Formula, Space group, System, Theory, Remark, Result
La2HfN2Se2, I4/mmm, holes, r²SCAN with spin–orbit coupling, "The undoped crystal's own electrons and holes change the coefficient by 10 μV/K or more up to 10¹⁸ per cm³ at 900 K, and the second set's often at heavier doping and lower temperature too. Those values hang on the gap, and on giving electrons and holes the same relaxation time. r2SCAN usually makes a gap too narrow. HSE06 gives these bands a gap of 1.59 eV", maximum power factor divided by relaxation time at 300 K with a Seebeck coefficient magnitude of at least 100 μV/K 3.5 ×10¹⁰ W/(m K² s)
rhombohedral CuIn4SbS8, R3m, electrons, r²SCAN with spin–orbit coupling, "The undoped crystal's own electrons and holes change the coefficient by 10 μV/K or more up to 10¹⁹ per cm³ at 300 K, up to 10¹⁹ at 600 K and up to 10²⁰ at 900 K, and the second set's often at heavier doping and lower temperature too. Those values hang on the gap, and on giving electrons and holes the same relaxation time. r2SCAN usually makes a gap too narrow. HSE06 gives these bands a gap of 0.36 eV", maximum power factor per unit relaxation time (PF/τ) at 300 K 1.7 ×10¹⁰ W/(m K² s); maximum power factor per unit relaxation time (PF/τ) at 600 K 4.2 ×10¹⁰ W/(m K² s); maximum power factor per unit relaxation time (PF/τ) at 900 K 7.2 ×10¹⁰ W/(m K² s)
Tl2ZrS3, P21/m, holes, HSE06 with spin–orbit coupling, -, maximum power factor per unit relaxation time (PF/τ) at 300 K 4.2 ×10¹⁰ W/(m K² s); maximum power factor per unit relaxation time (PF/τ) at 600 K 10 ×10¹⁰ W/(m K² s); maximum power factor per unit relaxation time (PF/τ) at 900 K 17 ×10¹⁰ W/(m K² s)
tetragonal zirconium nickel bismuth antimonide Zr3Ni4Bi2Sb2, I-42m, electrons, HSE06 with spin–orbit coupling, -, maximum power factor per unit relaxation time (PF/τ) at 300 K 10 ×10¹⁰ W/(m K² s); maximum power factor per unit relaxation time (PF/τ) at 600 K 35 ×10¹⁰ W/(m K² s); maximum power factor per unit relaxation time (PF/τ) at 900 K 64 ×10¹⁰ W/(m K² s)
tetragonal ordered Sr0.75Ca0.25F2, I4/mmm, electrons, r²SCAN with spin–orbit coupling, -, maximum power factor per unit relaxation time (PF/τ) at 300 K 3.1 ×10¹⁰ W/(m K² s); maximum power factor per unit relaxation time (PF/τ) at 600 K 8.5 ×10¹⁰ W/(m K² s); maximum power factor per unit relaxation time (PF/τ) at 900 K 15 ×10¹⁰ W/(m K² s)
cubic cesium niobium nitride CsNbN2, Fd-3m, electrons, r²SCAN with spin–orbit coupling, -, maximum power factor per unit relaxation time (PF/τ) at 300 K 5.2 ×10¹⁰ W/(m K² s); maximum power factor per unit relaxation time (PF/τ) at 600 K 20 ×10¹⁰ W/(m K² s); maximum power factor per unit relaxation time (PF/τ) at 900 K 45 ×10¹⁰ W/(m K² s)
orthorhombic potassium copper thorium sulfide KCuThS3, Cmcm, holes, r²SCAN with spin–orbit coupling, -, maximum power factor per unit relaxation time (PF/τ) at 300 K 9.5 ×10¹⁰ W/(m K² s); maximum power factor per unit relaxation time (PF/τ) at 600 K 22 ×10¹⁰ W/(m K² s); maximum power factor per unit relaxation time (PF/τ) at 900 K 27 ×10¹⁰ W/(m K² s)
claudetite (arsenious oxide), -, holes, r²SCAN with spin–orbit coupling, -, maximum power factor per unit relaxation time (PF/τ) at 300 K 9.9 ×10¹⁰ W/(m K² s); maximum power factor per unit relaxation time (PF/τ) at 600 K 17 ×10¹⁰ W/(m K² s); maximum power factor per unit relaxation time (PF/τ) at 900 K 21 ×10¹⁰ W/(m K² s)
tetragonal Sr2CaWO6, -, electrons, r²SCAN with spin–orbit coupling, -, maximum power factor per unit relaxation time (PF/τ) at 300 K 14 ×10¹⁰ W/(m K² s); maximum power factor per unit relaxation time (PF/τ) at 600 K 37 ×10¹⁰ W/(m K² s); maximum power factor per unit relaxation time (PF/τ) at 900 K 50 ×10¹⁰ W/(m K² s)
monoclinic Sr2GeTe2S2, P21/m, electrons, HSE06 with spin–orbit coupling, -, maximum power factor per unit relaxation time (PF/τ) at 300 K 5.8 ×10¹⁰ W/(m K² s); maximum power factor per unit relaxation time (PF/τ) at 600 K 19 ×10¹⁰ W/(m K² s); maximum power factor per unit relaxation time (PF/τ) at 900 K 35 ×10¹⁰ W/(m K² s)
NaCl-type dysprosium monophosphide, -, electrons, r²SCAN with spin–orbit coupling, "The undoped crystal's own electrons and holes change the coefficient by 10 μV/K or more up to 10²⁰ per cm³ at 300 K, up to 10²⁰ at 600 K and up to 10²¹ at 900 K, and the second set's often at heavier doping and lower temperature too. Those values hang on the overlap, and on giving electrons and holes the same relaxation time. r2SCAN can close a real gap. In the DFT code and without spin-orbit coupling, HSE06 gives these bands no gap", maximum power factor per unit relaxation time (PF/τ) at 300 K 2.1 ×10¹⁰ W/(m K² s); maximum power factor per unit relaxation time (PF/τ) at 600 K 8.1 ×10¹⁰ W/(m K² s); maximum power factor per unit relaxation time (PF/τ) at 900 K 17 ×10¹⁰ W/(m K² s)
KAuSe, Cmcm, electrons, r²SCAN with spin–orbit coupling, -, maximum power factor per unit relaxation time (PF/τ) at 300 K 8.3 ×10¹⁰ W/(m K² s); maximum power factor per unit relaxation time (PF/τ) at 600 K 32 ×10¹⁰ W/(m K² s); maximum power factor per unit relaxation time (PF/τ) at 900 K 62 ×10¹⁰ W/(m K² s)
Sc2GeS4, Pnma, holes, r²SCAN with spin–orbit coupling, -, maximum power factor per unit relaxation time (PF/τ) at 300 K 3.5 ×10¹⁰ W/(m K² s); maximum power factor per unit relaxation time (PF/τ) at 600 K 8.9 ×10¹⁰ W/(m K² s)
monoclinic Li2Sn(OH)6 (lithium hexahydroxostannate), P21/c, electrons, r²SCAN with spin–orbit coupling, -, maximum power factor per unit relaxation time (PF/τ) at 300 K 2.9 ×10¹⁰ W/(m K² s); maximum power factor per unit relaxation time (PF/τ) at 600 K 8.0 ×10¹⁰ W/(m K² s); maximum power factor per unit relaxation time (PF/τ) at 900 K 15 ×10¹⁰ W/(m K² s)
monoclinic SiTe2 (silicon ditelluride), P21/c, holes, HSE06 with spin–orbit coupling, -, maximum power factor divided by relaxation time at 300 K with a Seebeck coefficient magnitude of at least 100 μV/K 3.0 ×10¹⁰ W/(m K² s)
marcasite-type ruthenium diantimonide, Pnnm, holes, HSE06 with spin–orbit coupling, -, maximum power factor divided by relaxation time at 300 K with a Seebeck coefficient magnitude of at least 100 μV/K 20 ×10¹⁰ W/(m K² s)
cubic Ba2BiSbO6, -, electrons, r²SCAN with spin–orbit coupling, -, maximum power factor per unit relaxation time (PF/τ) at 300 K 10 ×10¹⁰ W/(m K² s); maximum power factor per unit relaxation time (PF/τ) at 600 K 31 ×10¹⁰ W/(m K² s); maximum power factor per unit relaxation time (PF/τ) at 900 K 54 ×10¹⁰ W/(m K² s)
trigonal Bi2Te3 (dibismuth tritelluride), P-3m1, holes, r²SCAN with spin–orbit coupling, "The undoped crystal's own electrons and holes change the coefficient by 10 μV/K or more up to 10¹⁹ per cm³ at 300 K, up to 10²⁰ at 600 K and up to 10²⁰ at 900 K, and the second set's often at heavier doping and lower temperature too. Those values, of which some even have their sign reversed, hang on the gap, and on giving electrons and holes the same relaxation time. r2SCAN usually makes a gap too narrow. HSE06 gives these bands a gap of 0.11 eV", maximum power factor per unit relaxation time (PF/τ) at 300 K 11 ×10¹⁰ W/(m K² s); maximum power factor per unit relaxation time (PF/τ) at 600 K 30 ×10¹⁰ W/(m K² s); maximum power factor per unit relaxation time (PF/τ) at 900 K 56 ×10¹⁰ W/(m K² s)
cubic Cs2NiF6 (caesium hexafluoronickelate(IV)), Fm-3m, electrons, HSE06 with spin–orbit coupling, "The electrons are so heavy that they may hop rather than move in bands, which the calculation assumes", maximum power factor per unit relaxation time (PF/τ) at 300 K 10 ×10¹⁰ W/(m K² s); maximum power factor per unit relaxation time (PF/τ) at 600 K 8.6 ×10¹⁰ W/(m K² s); maximum power factor per unit relaxation time (PF/τ) at 900 K 6.5 ×10¹⁰ W/(m K² s)
orthorhombic ZrTe5 (zirconium pentatelluride), Cmcm, holes, r²SCAN with spin–orbit coupling, "The undoped crystal's own electrons and holes change the coefficient by 10 μV/K or more up to 10¹⁹ per cm³ at 300 K, up to 10²⁰ at 600 K and up to 10²⁰ at 900 K, and the second set's often at heavier doping and lower temperature too. Those values, of which some even have their sign reversed, hang on the gap, and on giving electrons and holes the same relaxation time. r2SCAN usually makes a gap too narrow. HSE06 gives these bands a gap of 0.07 eV", maximum power factor divided by relaxation time at 300 K with a Seebeck coefficient magnitude of at least 100 μV/K 11 ×10¹⁰ W/(m K² s); maximum power factor divided by relaxation time at 900 K with a Seebeck coefficient magnitude of at least 100 μV/K 49 ×10¹⁰ W/(m K² s)
orthorhombic Ag2GeTe3, Cmc21, electrons, r²SCAN with spin–orbit coupling, "The undoped crystal's own electrons and holes change the coefficient by 10 μV/K or more up to 10¹⁹ per cm³ at 600 K and up to 10²⁰ at 900 K, and the second set's often at heavier doping and lower temperature too. Those values hang on the gap, and on giving electrons and holes the same relaxation time. r2SCAN usually makes a gap too narrow. HSE06 gives these bands a gap of 0.44 eV", maximum power factor divided by relaxation time at 300 K with a Seebeck coefficient magnitude of at least 100 μV/K 8.9 ×10¹⁰ W/(m K² s)
triclinic ZnAl2Se3S, P1, electrons, r²SCAN with spin–orbit coupling, -, maximum power factor per unit relaxation time (PF/τ) at 300 K 9.3 ×10¹⁰ W/(m K² s); maximum power factor per unit relaxation time (PF/τ) at 600 K 32 ×10¹⁰ W/(m K² s); maximum power factor per unit relaxation time (PF/τ) at 900 K 60 ×10¹⁰ W/(m K² s)
orthorhombic calcium yttrium fluoride CaY2F8, Fmm2, holes, HSE06 with spin–orbit coupling, "The holes are so heavy that they may hop rather than move in bands, which the calculation assumes", maximum power factor per unit relaxation time (PF/τ) at 300 K 5.3 ×10¹⁰ W/(m K² s); maximum power factor per unit relaxation time (PF/τ) at 600 K 5.1 ×10¹⁰ W/(m K² s); maximum power factor per unit relaxation time (PF/τ) at 900 K 6.1 ×10¹⁰ W/(m K² s)
orthorhombic intermetallic Rb3Au7, Cmmm, holes, r²SCAN with spin–orbit coupling, "The undoped crystal's own electrons and holes change the coefficient by 10 μV/K or more up to 10²¹ per cm³ at 300 K, up to 10²¹ at 600 K and up to 10²¹ at 900 K, and the second set's often at heavier doping and lower temperature too. Those values, of which some even have their sign reversed, hang on the overlap, and on giving electrons and holes the same relaxation time. r2SCAN can close a real gap. HSE06 gives these bands no gap", maximum power factor per unit relaxation time (PF/τ) at 900 K 0.019 ×10¹⁰ W/(m K² s)